With r2SCAN+rVV10, we obtain for LuCl3 in #176 a net moment of 0.00 μB/formula unit. Calculations on CuSbAs2 in #122 with r2SCAN+rVV10 yield a net moment of 0.00 μB/formula unit. With r2SCAN+rVV10, we obtain for Sr4Cd2As2Se3 in P63/mmc a net moment of 0.00 μB/formula unit. Calculations on La2Ba2Sb2O in #139 with r2SCAN+rVV10 yield a net moment of 0.47 μB/formula unit. Calculations on Cu3KSe2 in #164 with r²SCAN yield a net moment of 0.00 μB/formula unit. Calculations on CuAgCoMo in #216 with r²SCAN (remark: another spin order may be lower) yield a net moment of 1.35 μB/formula unit. With HSE, we obtain for Fe2Pt in P-3m1 (remark: another spin order may be lower) a net moment of 6.98 μB/formula unit. Calculations on NiPtCoFe in #47 with GGA-PBEsol yield a net moment of 5.54 μB/formula unit. With r2SCAN+U, we obtain for MgV2O10P2 in #12 a net moment of 0.00 μB/formula unit. With GGA-PBEsol, we obtain for alpha-MoCl3 in #12 (remark: other calculations of this phase find no net moment) a net moment of 1.00 μB/formula unit. Calculations on SnHfY in #139 with r²SCAN yield a net moment of 1.48 μB/formula unit. Calculations on LiH4BO4 in #82 with r²SCAN yield a net moment of 0.00 μB/formula unit. Calculations on Cu2HgSnSe2S2 in C2 with r²SCAN yield a net moment of 0.00 μB/formula unit. Calculations on SrBiCoSbO6 in Pc with r2SCAN+U yield a net moment of 0.00 μB/formula unit. Calculations on CrSe2 in P-3m1 with r²SCAN yield a net moment of 2.32 μB/formula unit. Calculations on GaNi7 in #139 with HSEsol (remark: another spin order may be lower) yield a net moment of 4.88 μB/formula unit.